First-principles data

r2SCAN meta-GGA predicts that Tl2Mn2TiS6 in C2/m, no. 12 has a hull distance of 35 meV atom⁻¹, a cohesive energy per atom of 3.94 eV/atom, a total density of states (TDOS) at E_F of 0.44 per eV per atom, a band value of the electronic specific heat coefficient of 11.4 mJ/(mol K²), a density ρ of 5.14 g cm⁻³ and a formation energy with SOC of -0.910 eV/atom.
r2SCAN meta-GGA predicts that CoRh2 in P-3m1 has a hull distance of 67 meV atom⁻¹, a cohesive energy per atom of 5.15 eV/atom, a total density of states (TDOS) at E_F of 1.06 per eV per atom, a band value of the electronic specific heat coefficient of 7.53 mJ/(mol K²) and a density ρ of 11.3 g cm⁻³.
r2SCAN meta-GGA predicts that CuAu3Al in C2/m, no. 12 has a hull distance of 37 meV atom⁻¹, a cohesive energy per atom of 3.74 eV/atom, a total density of states (TDOS) at E_F of 0.29 per eV per atom, a band value of the electronic specific heat coefficient of 3.40 mJ/(mol K²), a density ρ of 14.08 g cm⁻³ and a formation energy with SOC of -0.200 eV/atom.
r2SCAN meta-GGA predicts that V6MoAl in Pm-3, no. 200 has a hull distance of 87 meV atom⁻¹, a cohesive energy per atom of 4.75 eV/atom, a total density of states (TDOS) at E_F of 0.93 per eV per atom, a band value of the electronic specific heat coefficient of 17.52 mJ/(mol K²) and a density ρ of 6.45 g cm⁻³.
r2SCAN meta-GGA gives Sc5Ir4Ag in P4/mmm, no. 123 a hull distance of 0.0 meV atom⁻¹, a cohesive energy per atom of 6.12 eV/atom, a total density of states (TDOS) at E_F of 0.27 per eV per atom, a band value of the electronic specific heat coefficient of 6.3 mJ/(mol K²), a density ρ of 10.61 g cm⁻³ and a formation energy with SOC of -0.957 eV/atom.
r2SCAN meta-GGA gives Ti3Fe4Ge4 in Immm, no. 71 a hull distance of 101 meV atom⁻¹, a cohesive energy per atom of 4.71 eV/atom, a total density of states (TDOS) at E_F of 0.53 per eV per atom, a band value of the electronic specific heat coefficient of 13.8 mJ/(mol K²) and a density ρ of 6.90 g cm⁻³.
r2SCAN meta-GGA predicts that Cu9Se8 in R3m, no. 160 has a hull distance of 21 meV atom⁻¹, a cohesive energy per atom of 3.43 eV/atom, a total density of states (TDOS) at E_F of 0.74 per eV per atom, a band value of the electronic specific heat coefficient of 29.8 mJ/(mol K²) and a density ρ of 6.02 g cm⁻³.
r2SCAN meta-GGA gives CeMgPd2As2 in P-3m1, no. 164 a hull distance of 0.0 meV atom⁻¹, a cohesive energy per atom of 4.26 eV/atom, a total density of states (TDOS) at E_F of 0.52 per eV per atom, a band value of the electronic specific heat coefficient of 7.32 mJ/(mol K²) and a density ρ of 7.74 g cm⁻³.